Computed values

At the r2SCAN meta-GGA level, the (1 0 0) surface of FeB-type ZrSi (Zr termination above Si) shows a surface formation energy of 2.5 J/m^2.
At the r2SCAN meta-GGA level, CrRhPt (#12) shows a Cr-site μ$_{spin}$ magnitude (incl. SOC) of 2.59 μ_B.
According to r2SCAN+rVV10 shifted to the HSE06 gap, ScInSe$_{2}$ (#166) has a n(0) of 3.13, an ion-clamped dielectric constant of 9.77, an index of refraction n for 589 nm light of 3.79, a zero-frequency electronic birefringence Δn(0) of 0.265, a birefringence at 589 nm of 0.582 and an optical absorption edge at 1 μm⁻¹ (direct transitions only) of 1.92 eV.
At the rVV10 level, Sn2Zn3SeTe4 (R-3m) (remark: doubtful) shows an average DOS within approximately ±0.2 eV of the Fermi level of 0.245 states/eV per atom.